Ti2WCu in P4/mmm; r²SCAN; volume of the unit cell (Z = 1) 60.74 Å³; volume per atom 15.19 Å³
LiMoF4 in C2221; r²SCAN+U; volume of the unit cell (24 atoms) 318.2 Å³; volume per atom 13.26 Å³
PbSnSi in P-3m1; MACE-MPA-0 (machine-learned potential); volume of the unit cell 188.8 Å³; number of formula units Z 2; volume per atom 31.47 Å³
Ti2InS3 in P-3m1; GGA-PBE; volume of the unit cell 116.8 Å³; number of atoms in the cell 6
Zr8N5 in P-4m2; r²SCAN; volume of the unit cell (Z = 1) 194.6 Å³
Ni3Fe3SbAs2 in P-62m; rev-vdW-DF2 (remark: not the ground state); volume of the unit cell (9 atoms) 120.8 Å³
Pd4Au in I4/mmm; r²SCAN; volume of the unit cell 154.3 Å³; number of atoms in the cell 10; volume per atom 15.43 Å³
EuMn2Sb2 in P-3m1; HSE12s (remark: not the ground state; doubtful); volume of the unit cell 148.3 Å³; number of formula units Z 1
aluminium nitride in R3m; rSCAN; volume of the unit cell (hexagonal axes) 311.0 Å³; number of atoms in the cell 30
Ca2BaH5F in P321; r²SCAN; volume of the unit cell 392.6 Å³; number of atoms in the cell 27
CrMgRb2F6 in Cmc2_1; r²SCAN+U; volume of the unit cell 568.8 Å³; number of atoms in the cell 40
cadmium silicon diphosphide chalcopyrite; PBEsol, at 300 K with vibrations, on the crystal relaxed again in that; volume of the unit cell 336.8 Å³; number of formula units Z 4